Sb3Se4 in C2/m, #12 by r2SCAN+rVV10 -> compression modulus 36 GPa
TaN(10-10) [P-62m]/Li3PO4(100) interface by r2SCAN+rVV10 -> shortest interfacial contact distance 2.01 Å, interface dipole 1.75 eV
Zn3ScAlO6 in R3m, at 600 K by r²SCAN -> phonon frequency at which cumulative κ_lat reaches 50% of the total 85 1/cm, phonon frequency at which cumulative κ_lat reaches 90% of the total 285 1/cm
tricobalt diphosphide in P-4m2, #115 by r²SCAN -> DOS at the Fermi level 0.66 per eV per atom
copper scandium telluride Cu3ScTe4 in P-43m, #215 by r2SCAN+rVV10 -> ⟨q_Bader⟩(Cu) 0.09 e, ⟨q_Bader⟩(Sc) 1.59 e, ⟨q_Bader⟩(Te) -0.47 e
cadmium magnesium tungsten oxide Cd2MgWO6 in P21/c, #14 by SevenNet-l3i5 (machine-learned potential) -> volume 12.0 Å³/atom
cesium uranium telluride Cs2U2Te5 in Cmce, #64 by HSE06 -> calculated band gap 0.60 eV
SrBaAsSbO6 in Cm, #8 by PBEsol (remark: without LO-TO splitting) -> maximum zone-center phonon frequency (no LO-TO splitting) 604 1/cm
glassy Si42.86N57.14, point defect Pt_Si, avg. over sites by HSE06 (remark: this method missed its lab check in oxides; a learned potential made the glass; often inside a band) -> vertical transition level (-2 → -3) relative to the valence band maximum 4.75 eV, E_CBM − ε_vert(-2→-3) -0.54 eV
Ti4CoAg intermetallic in P4/mmm, #123 by LDA -> volume 14.7 Å³/atom
WPd2Ag intermetallic in P4/mmm, #123 by r²SCAN -> free-carrier plasma frequency 6.07 eV, root mean square (RMS) electron velocity on the Fermi surface 6.92 ×10⁵ m/s, product of resistivity and mean free path 10.0 ×10⁻¹⁶ Ω m², ħω_p,min 5.33 eV, largest principal plasma frequency 6.41 eV, ρ0λ along the best axis 9.39 ×10⁻¹⁶ Ω m²
MgCd5ZnTe7 in R3m, -2% uniaxial strain along [11-20] by PBEsol -> directional harmonic mean hole mass ⟨1/mh*⟩⁻¹ 0.188 m₀, strain-induced change in total energy 1.859 meV/atom, uniaxial stress (+ tensile, − compressive) -0.845 GPa
Mg3TeSe2 in Cc, #9, point defect F_Te by r2SCAN+rVV10 with HSE06 band edges -> no. of unpaired electrons for defect charge +1 0.00, no. of unpaired electrons for defect charge 0 1, no. of unpaired electrons for defect charge -1 0.00
potassium tantalum selenide K3TaSe4 in Pnma, #62 by r2SCAN+rVV10 -> heat of formation -1.32 eV atom⁻¹
sodium thallium gadolinium iodide Na2TlGdI6 in C2, #5 by r2SCAN+rVV10 -> electron density-of-states effective mass 28 m₀, effective conduction band density of states (300 K) 3.7e+21 per cm³, gap to the next-higher conduction band in the same spin channel 0.03 eV, energy offset to the CBM of the other spin channel 0.82 eV, effective mass of a hole (m*h) 1.4 m₀, DOS effective mass m*_DOS (holes) 1.5 m₀
TiZrMoIr intermetallic in F-43m, #216 by PET-OMat-S (machine-learned potential) -> heat of formation -0.54 eV atom⁻¹
zinc manganese tin selenide ZnMnSnSe4 in Imma, #74 by r²SCAN -> zinc electric field gradient (Vzz) -2.31 ×10²¹ V/m², zinc electric field gradient (EFG) asymmetry parameter 0.93, magnitude of the Zn quadrupole coupling constant 6.81 MHz, highest ν_NQR(Zn) 1.82 MHz, manganese electric field gradient (Vzz) 1.17 ×10²¹ V/m², manganese electric field gradient (EFG) asymmetry parameter 0.44
Ti3Pt2PdZnIn2 in Amm2 by r²SCAN -> unit cell dimension a 2.957 Å, b lattice parameter 13.07 Å, c 7.691 Å
amorphous Si69Sr18Y13 oxynitride with 5% N by r²SCAN (remark: a learned potential made the glass) -> per-atom formation energy -3.010 eV atom⁻¹
NaCl-type baria by revPBE+D3 -> compression modulus 70 GPa [experimental value: bulk modulus 75.4 GPa (rock salt, 298 K, adiabatic, Hill average of single-crystal constants, ultrasonic pulse)]
ScKGe2Cl8 in P-1, #2 by r2SCAN+rVV10 -> DOS effective mass m*_DOS (holes) 3.8 m₀, effective density of states in the valence band at 300 K 1.9e+20 per cm³, energy separation between the two highest valence bands 0.19 eV
Au5In4Sn intermetallic in I4/m, #87 by r²SCAN -> DOS at EF with SOC 0.35 per eV per atom
La2NiAg intermetallic in P21/m, #11 by r²SCAN -> shortest Ag–Ag bond length 2.88 Å, shortest Ni–Ni bond length 2.89 Å, La–Ni nearest-neighbor distance 2.94 Å
sodium aluminum phosphide NaAlP in C2/m, #12 by r²SCAN -> Al–P nearest-neighbor distance 2.42 Å, Na–P nearest-neighbor distance 2.89 Å